| compound | symmetry | expt. | functional | bulk modulus of elasticity [GPa] |
|---|---|---|---|---|
| WO3 | P-42_1m, no. 113 | WO3 (P21/c): bulk modulus = 27 GPa | r2SCAN meta-GGA | 161 |
| Na2S4O6·2H2O | C2, no. 5 | - | r2SCAN meta-GGA | 16 |